1. orthorhombic perovskite lanthanum scandium oxide (LaScO3): PET-MAD, by thermodynamic integration uMLIP-predicted melting point 2372 K, heat of fusion by a universal potential 120.5 kJ/mol, volume change on fusion calculated with a universal interatomic potential 14.8 %; vs lab value: melting point = 2663 K (orthorhombically distorted perovskite)
2. ScTiRh5P2 (space group P4/mmm): PET-MAD, by thermodynamic integration uMLIP-predicted melting point 1215 K, heat of fusion by a universal potential 155.7 kJ/mol, volume change on fusion calculated with a universal interatomic potential 3.6 %
3. VFe3 (space group P4/mmm): PET-OMat, by thermodynamic integration uMLIP-predicted melting point 1337 K, heat of fusion by a universal potential 68.0 kJ/mol, volume change on fusion calculated with a universal interatomic potential 2.3 %
4. Y3RhAl5 (space group P-62m): PET-MAD, by thermodynamic integration uMLIP-predicted melting point 1503 K, heat of fusion by a universal potential 207.9 kJ/mol, volume change on fusion calculated with a universal interatomic potential 5.2 %
5. TiV2B2C (space group Cmmm): PET-OMat, by thermodynamic integration uMLIP-predicted melting point 2375 K, heat of fusion by a universal potential 318.6 kJ/mol, volume change on fusion calculated with a universal interatomic potential 9.0 %
6. G-phase Hf6Co16Si7: PET-OMat, by thermodynamic integration uMLIP-predicted melting point 1873 K, heat of fusion by a universal potential 960 kJ/mol, volume change on fusion calculated with a universal interatomic potential 7.1 %